Computed values

We ran PBE linear response, Monte Carlo on FeIr [Pm3̄m, cubic] (transition: Néel) and found that its Néel temperature from linear-response theory is 871 K.